Calculated properties

When trigonal FePtSbO$_6$ (P-31c, trigonal) is calculated with r2SCAN+U, the √⟨u²⟩ per Cartesian component for Fe at 298 K is 0.064 Å, the √⟨u²⟩ per Cartesian component for Pt at 298 K is 0.048 Å, the √⟨u²⟩ per Cartesian component for Sb at 298 K is 0.053 Å and the √⟨u²⟩ per Cartesian component for O at 298 K is 0.069 Å.

We ran r2SCAN+rVV10 on CuAlP2S6 (R3) and found that its √⟨u²⟩ per Cartesian component for Cu at 298 K is 0.142 Å, its √⟨u²⟩ per Cartesian component for Al at 298 K is 0.110 Å, its √⟨u²⟩ per Cartesian component for P at 298 K is 0.098 Å and its √⟨u²⟩ per Cartesian component for S at 298 K is 0.110 Å.

When rhombohedral Ba$_3$CaIrO$_6$ (R-3c, rhombohedral) is calculated with r2SCAN, the √⟨u²⟩ per Cartesian component for Ba at 298 K is 0.081 Å, the √⟨u²⟩ per Cartesian component for Ca at 298 K is 0.076 Å, the √⟨u²⟩ per Cartesian component for Ir at 298 K is 0.060 Å and the √⟨u²⟩ per Cartesian component for O at 298 K is 0.087 Å.

When NZP-type BaZr$_4$(PO$_4$)$_6$ is calculated with r2SCAN, the √⟨u²⟩ per Cartesian component for Ba at 298 K is 0.179 Å, the √⟨u²⟩ per Cartesian component for Zr at 298 K is 0.070 Å, the √⟨u²⟩ per Cartesian component for P at 298 K is 0.075 Å and the √⟨u²⟩ per Cartesian component for O at 298 K is 0.114 Å.

We ran r2SCAN on hexagonal CaZnOSe (P6$_3$mc, hexagonal) and found that its √⟨u²⟩ per Cartesian component for Ca at 298 K is 0.101 Å, its √⟨u²⟩ per Cartesian component for Zn at 298 K is 0.103 Å, its √⟨u²⟩ per Cartesian component for O at 298 K is 0.096 Å and its √⟨u²⟩ per Cartesian component for Se at 298 K is 0.094 Å.

We ran r2SCAN on triclinic BaCuP$_2$O$_7$ (P-1, triclinic) and found that its √⟨u²⟩ per Cartesian component for Ba at 298 K is 0.094 Å, its √⟨u²⟩ per Cartesian component for Cu at 298 K is 0.087 Å, its √⟨u²⟩ per Cartesian component for P at 298 K is 0.079 Å and its √⟨u²⟩ per Cartesian component for O at 298 K is 0.102 Å.

When tetragonal Hf$_3$Al$_2$ (P4$_2$/mnm, tetragonal) is calculated with r2SCAN, the √⟨u²⟩ per Cartesian component for Hf at 298 K is 0.076 Å and the √⟨u²⟩ per Cartesian component for Al at 298 K is 0.077 Å.

When RbCd(NO2)3 (R3) is calculated with r2SCAN, the √⟨u²⟩ per Cartesian component for Rb at 298 K is 0.157 Å, the √⟨u²⟩ per Cartesian component for Cd at 298 K is 0.113 Å, the √⟨u²⟩ per Cartesian component for N at 298 K is 0.132 Å and the √⟨u²⟩ per Cartesian component for O at 298 K is 0.160 Å.